cubic Cs3Ge in I-43m
functional: r²SCAN
magnetic moment: 0.00 μB/atom

orthorhombic La2Ti2O7 in Cmc21
functional: HSE
calculated band gap: 4.54 eV
experiment: La2Ti2O7 (monoclinic perovskite, P21): band gap 3.8 eV

andalusite-type Al2GeO5
functional: MACE-MPA-0 (machine-learned potential)
bulk modulus: 130 GPa

orthorhombic FeAu5 in Cmmm
functional: PBEsol+DMFT
remark: not the ground state
largest lasting moment of a d shell in the paramagnet: 2.799 μB
largest instantaneous moment of a d shell: 2.875 μB

orthorhombic Bi2GeO5 in Cmc21
functional: r²SCAN
formation energy: -1.53 eV/atom

monoclinic CrV5O12 in C2
functional: r²SCAN+U
Curie temperature: 126 K
mean field temperature: 269 K
Curie Weiss temperature: 167 K
magnon bandwidth: 195 meV
spin wave stiffness: 105 meV Å²
exchange stiffness: 1.3 pJ/m

tetragonal Hf4AlP(101) in I422
functional: r²SCAN+rVV10
surface energy: 2.40 J/m2

orthorhombic Mg5ZrTa3 in Imm2
functional: r²SCAN+rVV10
density of states within about 0.4 eV of the Fermi level: 0.537 states/eV per atom

RuO2(110) [P42/mnm]/GaSe(0001) [P-6m2] Schottky contact
functional: r²SCAN+rVV10 with HSE06 band edges
remark: this method failed a lab check: a barrier's change between two metals on one substrate
electron barrier: 1.76 eV
hole barrier: 0.0195 eV

tetragonal HfSiO4 in I41/amd, B incorporated on the Si sublattice adjacent to F incorporated on the O sublattice (B(Si)–F(O))
functional: r²SCAN
transition level above valence band (+1/0): -0.14 eV
transition level above valence band (0/-2): 5.64 eV

cubic Cs2SrNiF6 in Fm-3m
functional: HSE
calculated band gap: 6.63 eV

triclinic La2W2O9 in P-1, Nb incorporated on the W sublattice (Nb(W)), lattice site 2i, frac. coords [0.34, 0.35, 0.8]
functional: r²SCAN with HSE06 band edges
unpaired electrons (charge +1): 0.00
unpaired electrons (charge 0): 1
unpaired electrons (charge -1): 0.00